DFT results

Calculations on monoclinic YScAl2N4 in P2/m, No. 10 (+2.4% (001) biaxial strain) with PBEsol on HSE06 bands+SOC yield a mean mobility of electrons over crystal directions at 300 K of 267.5 cm² V⁻¹ s⁻¹, an average electron mobility in the strained plane at 300 K of 267.5 cm² V⁻¹ s⁻¹, an out-of-plane electron mobility at 300 K under in-plane strain of 267.5 cm² V⁻¹ s⁻¹, a Tr(μ_h)/3 at T = 300 K of 177.1 cm² V⁻¹ s⁻¹, an average hole mobility in the strained plane at 300 K of 155.2 cm² V⁻¹ s⁻¹ and a hole mobility μ_h normal to the plane of strain at 300 K of 220.9 cm² V⁻¹ s⁻¹.

Calculations on InGaSSe in P3m1 (-1.5% biaxial strain in the (0001) plane) with PBEsol on HSE06 bands+SOC yield a mean mobility of electrons over crystal directions at 300 K of 533.0 cm² V⁻¹ s⁻¹, an average electron mobility in the strained plane at 300 K of 502.3 cm² V⁻¹ s⁻¹, an out-of-plane electron mobility at 300 K under in-plane strain of 594.5 cm² V⁻¹ s⁻¹, a Tr(μ_h)/3 at T = 300 K of 65.78 cm² V⁻¹ s⁻¹, an average hole mobility in the strained plane at 300 K of 22.16 cm² V⁻¹ s⁻¹ and a hole mobility μ_h normal to the plane of strain at 300 K of 153.0 cm² V⁻¹ s⁻¹.

With PBEsol on HSE06 bands+SOC, we obtain for chalcopyrite zinc silicon nitride (at p = 10 GPa) a mean mobility of electrons over crystal directions at 300 K of 444.3 cm² V⁻¹ s⁻¹, a mobility of electrons within the basal plane at T = 300 K of 498.1 cm² V⁻¹ s⁻¹, a μ_e along c at 300 K of 336.7 cm² V⁻¹ s⁻¹, a Tr(μ_h)/3 at T = 300 K of 51.04 cm² V⁻¹ s⁻¹, a μ_h (⊥ c, 300 K) of 52.42 cm² V⁻¹ s⁻¹ and a μ_h,c (300 K) of 48.30 cm² V⁻¹ s⁻¹.

With PBEsol on HSE06 bands+SOC, we obtain for zinc-blende SiGe in F-43m, No. 216 a mean mobility of electrons over crystal directions at 300 K of 942.5 cm² V⁻¹ s⁻¹ and a Tr(μ_h)/3 at T = 300 K of 1422 cm² V⁻¹ s⁻¹.

With PBEsol on HSE06 bands+SOC, we obtain for tetragonal InAl2BN4 in P-42m, No. 111 (+2% (001) biaxial strain) a mean mobility of electrons over crystal directions at 300 K of 754.1 cm² V⁻¹ s⁻¹, an average electron mobility in the strained plane at 300 K of 849.6 cm² V⁻¹ s⁻¹, an out-of-plane electron mobility at 300 K under in-plane strain of 563.1 cm² V⁻¹ s⁻¹, a Tr(μ_h)/3 at T = 300 K of 199.9 cm² V⁻¹ s⁻¹, an average hole mobility in the strained plane at 300 K of 121.0 cm² V⁻¹ s⁻¹ and a hole mobility μ_h normal to the plane of strain at 300 K of 357.8 cm² V⁻¹ s⁻¹.

With PBEsol on HSE06 bands+SOC, we obtain for 3C-aluminum nitride (uniaxial [001] strain of +4.5%) a mean mobility of electrons over crystal directions at 300 K of 725.7 cm² V⁻¹ s⁻¹, a longitudinal electron mobility (parallel to stress, 300 K) of 790.0 cm² V⁻¹ s⁻¹, an average μ_e perpendicular to the stress direction at T = 300 K of 693.5 cm² V⁻¹ s⁻¹, a Tr(μ_h)/3 at T = 300 K of 48.76 cm² V⁻¹ s⁻¹, a 300 K mobility of holes in the loading direction of 29.98 cm² V⁻¹ s⁻¹ and a μ_p (⊥ stress, avg., 300 K) of 58.14 cm² V⁻¹ s⁻¹. Experimentally, unstrained AlN (P63mc) has an electron mobility of 426 cm²/(V s) and a hole mobility of 14 cm²/(V s) (298 K).

Calculations on cubic Ga3AlN4 in P-43m, No. 215 with PBEsol on HSE06 bands+SOC yield a mean mobility of electrons over crystal directions at 300 K of 1338 cm² V⁻¹ s⁻¹, a longitudinal electron mobility (parallel to stress, 300 K) of 1338 cm² V⁻¹ s⁻¹ and an average μ_e perpendicular to the stress direction at T = 300 K of 1338 cm² V⁻¹ s⁻¹. As measured, Al0.25Ga0.75N (alloy, amorphous) has an electron mobility of 63.1 cm²/(V s) (film, 4.6e+10 carriers per cm³, Hall mobility, undoped, pulsed laser deposited).